Mg8V5O16 (C2/m, monoclinic), gap: HSE06, wavelength: 248, period: 100, width: 30, height: 150; r2SCAN with the gap of HSE06, with independent particles; 248 nm refractive index (RI) of the film 2.13; imaginary part of the film's refractive index at 248 nm 0.36